orthorhombic AlCuIrTa (Pmmm) by DFT (r2SCAN) => unit cell volume (4 atoms) 58.88 Å³
trigonal Br$_6$MgSn (P312) by WC => unit cell volume 220.6 Å³, number of formula units Z 1, volume per atom 27.57 Å³
tetragonal PtRh (P4/nmm) by DFT (PBEsol) => unit cell volume (Z = 2) 57.04 Å³
monoclinic BaH$_6$IrLaTe (P2/m) by DFT (r2SCAN) => unit cell volume 158.5 Å³, number of formula units Z 1
CaV3O8 (C2/m) by DFT (r2SCAN) => unit cell volume (24 atoms) 319.1 Å³
orthorhombic CaF$_6$RbSc (Imma) by DFT (r2SCAN) => unit cell volume 682.6 Å³, number of formula units Z 4
hexagonal CuPSn (P6$_3$/mmc) by r2SCAN+rVV10 => unit cell volume 111.7 Å³, number of atoms in the cell 6
rock-salt AlP by DFT (LDA) => unit cell volume 124.9 Å³, number of formula units Z 4
pseudo-hollandite Cr$_5$Se$_8$Tl by PBE0 => unit cell volume (Z = 2) 611.0 Å³
orthorhombic Co$_2$Cu$_2$NiTa (Imm2) by MACE-MPA-0 (machine-learned potential) => unit cell volume 147.5 Å³, number of atoms in the cell 12
rhombohedral AgCl$_2$K (R-3m) by PBEsol+D3(BJ) (remark: doubtful: it relaxed to a cell whose proportions differ from the given one's by over 8%) => unit cell volume (hexagonal axes) 394.3 Å³, number of formula units Z 3
monoclinic AuGaSe$_2$ (C2) by r2SCAN+rVV10 => unit cell volume (16 atoms) 404.8 Å³
trigonal Ag$_3$CsO$_2$ (P-3m1) by PET-MAD-S 1.6 (machine-learned potential) => unit cell volume 147.8 Å³, number of formula units Z 1
Ba2TiSnO6 (P4/mmm) by CHGNet 0.3.0+D3(BJ) (machine-learned potential) => unit cell volume (Z = 1) 136.4 Å³
monoclinic Mg$_3$O$_8$Zn$_5$ (Pm) by MACE-MPA-0+D3(BJ) (machine-learned potential) => unit cell volume 192.4 Å³, number of formula units Z 1, volume per atom 12.03 Å³
1T-TiSe2 (P-3m1) by DFT (LDA) => unit cell volume (Z = 1) 60.07 Å³, volume per atom 20.02 Å³